DFT results

When Ta2NiAl3 in R-3m is calculated with HSE06 hybrid DFT, the bulk modulus K is 182 GPa.

We ran r2SCAN meta-GGA on SrO in P6_3mc (on the lattice of BaO) and found that its minimum optical phonon frequency ω_min at the Γ point (imaginary modes negative) is 61.34 1/cm, its relative permittivity εr (electronic contribution, averaged over directions) is 3.171, its n_avg (long-wavelength limit, mean over directions) is 1.781 and its optical anisotropy Δn (ne − no) is 0.063. Experimentally, unstrained SrO (NaCl type, Fm-3m) has an electronic permittivity of 3.31. Experimentally, unstrained SrO (rock-salt, Fm-3m) has a refractive index of 1.88 (at 535 nm).

When K2Sr2PuO6 in C2/m is calculated with r2SCAN+U, the NN Pu–O separation is 2.06 Å, the NN Sr–O separation is 2.48 Å and the NN K–O separation is 2.75 Å.

We ran HSE06 hybrid DFT on VWMoSi6 in Fmm2 and found that its DOS within ~0.2 eV of EF is 0.271 states/eV per atom.

When AlV4Se8 in F-43m is calculated with r2SCAN meta-GGA, the NN Al–Se separation is 2.40 Å and the NN V–Se separation is 2.42 Å.

We ran r2SCAN+rVV10 with HSE06 band edges on CaF2(111) (Fm-3m) on YF3(101) (Pnma) and found that its valence-band edge of CaF2 above that of YF3 is 0.74 eV and its conduction-band edge of CaF2 above that of YF3 is -0.08 eV.

We ran r2SCAN+rVV10 on NbWSeS3 in Pm and found that its occupied S 3p band centre relative to EF is -3.33 eV.

We ran r2SCAN meta-GGA on ZrTi2O6 in C2/m and found that its crystal density is 4.52 g cm⁻³, its signed distance to the hull of all other phases (positive above) is 51 meV atom⁻¹ and its cohesive energy (E_coh) is 6.98 eV per atom. As measured, ZrTi2O6 (srilankite, Pbcn) has a density of 4.77 g/cm³.

When LiAl(SO3)2·10H2O in P1 is calculated with r2SCAN+rVV10, the formation enthalpy is -1.28 eV per atom.

When CsBaNbSe4 in P2_1/m is calculated with r2SCAN+rVV10 shifted to the HSE06 gap, the static index of refraction (electronic only) is 2.34, the electronic dielectric constant is 5.47, the optical constant n at 589 nm is 2.56, the optical birefringence (λ → ∞) is 0.105, the birefringence value (Δn) at λ = 589 nm is 0.156 and the energy at which direct absorption first reaches 1 per micrometre is 2.71 eV.

We ran HSE12s on LiNi2 in Imma and found that its DOS within ~0.4 eV of EF is 0.274 states/eV per atom, its spin polarisation in the vicinity of the Fermi level is -9.54 % and its highest spin magnetic moment among all atomic sites is 1.009 μB.

When DyH2 in Fm-3m is calculated with r2SCAN meta-GGA, the Dy 5d PDOS at EF (states/eV/Dy atom) is 0.58 and the H 1s PDOS at EF (states/eV/H atom) is 0.005.

When Sr2PdSn3 in Cm is calculated with r2SCAN meta-GGA, the bare intraband plasma frequency ħω_p is 2.65 eV, the lowest bare plasma energy over all polarisations is 2.15 eV, the energy of the lowest plasmon mode is 11.86 eV, the absorptance averaged over the solar spectrum in the opaque limit is 46 %, the T_lum (film thickness 10 nm) is 22 % and the spectral extent of optical hyperbolicity is 0.00 eV.

We ran r2SCAN meta-GGA on AgMgF3 in Pnma and found that its average self-force constant of Ag is 53 N/m, its average self-force constant of Mg is 195 N/m and its average self-force constant of F is 101 N/m.

We ran r2SCAN meta-GGA on Sc3Ir3Ge2Si in P-62m and found that its mean atomic volume is 16.1 Å^3/atom.

When Fe7Ga in I4/mmm is calculated with r2SCAN meta-GGA, the G is 61 GPa.

When the (001) surface of BaZn5 in Cmcm (ending in half a plane of Zn over BaZn3) is calculated with r2SCAN meta-GGA, the electron work function is 3.31 eV.

We ran r2SCAN with HSE06 band edges on the point defect F_O in Ba2(BO3)Br in P-3m1 (remark: further charges may be stable) and found that its unpaired-spin count for q = +1 is 0.00 and its unpaired-spin count for q = 0 is 1.

We ran r2SCAN+rVV10 with HSE06 band edges on GaN(100) (F-43m) on Ba2PdF6(100) (Cmce) and found that its valence-band edge of GaN above that of Ba2PdF6 is 1.27 eV and its conduction-band edge of GaN above that of Ba2PdF6 is 0.25 eV.

When amorphous Ta-Mg-O (cation ratio Ta:Mg = 72:28) is calculated with r2SCAN meta-GGA (remark: a learned potential made the glass), the static dielectric constant is 17.433.

When CaSn3Br8 in R-3m is calculated with r2SCAN+rVV10, the energy offset between the first and second valence bands is 0.05 eV.

We ran r2SCAN+U on CuMnVO4 in Cmcm and found that its EFG tensor eigenvalue Vzz for Cu is -6.46 ×10²¹ V/m², its η of the EFG at Cu is 0.77, its absolute value of eQV_zz/h at the copper nucleus is 34.4 MHz, its position of the highest-frequency peak in the copper NQR spectrum is 18.8 MHz, its EFG tensor eigenvalue Vzz for Mn is -0.57 ×10²¹ V/m² and its η of the EFG at Mn is 0.04.

We ran r2SCAN+U+rVV10 on CuSn(NH3)2(OH)6 in P-1 and found that its Sn 5s PDOS per atom integrated over occupied states is 0.7, its VBM-referenced center of mass of the occupied Sn 5s partial DOS is -7.22 eV, its Sn 5p PDOS per atom integrated over occupied states is 1.0, its VBM-referenced center of mass of the occupied Sn 5p partial DOS is -4.60 eV, its O 2p PDOS per atom integrated over occupied states is 5.1 and its VBM-referenced center of mass of the occupied O 2p partial DOS is -3.10 eV.

We ran r2SCAN with HSE06 band edges on the point defect F_i in Ba(AsF6)F in P-1 and found that its ZPL (e⁻ capture at q = 0) is 4.19 eV, its E_rel (e⁻ capture at q = 0) is 2.02 eV, its mean energy of the phonons coupled to electron capture by a center of charge 0 is 48 meV, its lower limit on the Huang–Rhys factor for electron capture by a center of charge 0 is 41.8, its classical NMP barrier (e⁻ capture, initial charge state 0) is 0.59 eV and its luminescence peak if a centre of charge 0 captures an electron radiatively is 2.17 eV.

We ran r2SCAN+U on a (001) slab of BaV3O8 in P2_1/m (outermost layer O, subsurface O and V) and found that its vertical relaxation of surface oxygen (negative towards the centre of the slab) is 0.05 Å.

We ran r2SCAN+rVV10 on C13H13BrN2O2 in P2_1 and found that its mean atomic volume is 9.7 Å^3/atom.

When TiTa2Cr in P4/mmm is calculated with r2SCAN meta-GGA, the reflectivity (450 nm) is 52 %, the reflectivity (550 nm) is 52 %, the reflectivity (633 nm) is 54 % and the reflectivity (650 nm) is 54 %.

We ran r2SCAN meta-GGA on Sc2ZrP3 in Pnma and found that its Sc 3d PDOS per atom integrated over occupied states is 1.8, its Zr 4d PDOS per atom integrated over occupied states is 3.0, its P 3p PDOS per atom integrated over occupied states is 4.0 and its occupied P 3p band centre relative to EF is -3.43 eV.

When RhSi3P2 in P1 is calculated with r2SCAN meta-GGA, the formation energy relative to the convex hull is 75 meV atom⁻¹, the cohesive energy (E_coh) is 4.77 eV per atom and the crystal density is 4.15 g cm⁻³.

We ran r2SCAN meta-GGA on YNi3Si in P4mm and found that its elastic constant C11 is 206 GPa, its elastic constant C12 is 85.1 GPa, its elastic constant C13 is 130 GPa, its elastic constant C33 is 233 GPa, its elastic constant C44 is 84.4 GPa and its elastic constant C66 is 55.9 GPa.

We ran r2SCAN meta-GGA on Pd2PtAu8 in C2/m and found that its G is 34.0 GPa, its E is 95.5 GPa, its transverse contraction ratio is 0.41, its crystal density is 17.8 g cm⁻³, its hydrostatic bulk modulus is 169 GPa and its Ranganathan–Ostoja-Starzewski anisotropy index is 0.84.

We ran r2SCAN+SOC on electrons in Ag3Ga(PO4)2 in C2/m and found that its thermoelectric power at 300 K and a carrier density of 1e+18 cm⁻³ is -406 μV/K, its thermoelectric power at 300 K and a carrier density of 1e+19 cm⁻³ is -215 μV/K and its thermoelectric power at 300 K and a carrier density of 1e+20 cm⁻³ is -70 μV/K.